Computed values

Q: What does EAM (force field) give for TiNi2Cu (P4/mmm) (remark: doubtful: it relaxed to a cell whose proportions differ from the given one's by over 8%)?
A: The volume of the conventional unit cell is 51.91 Å³ and the number of atoms in the cell is 4.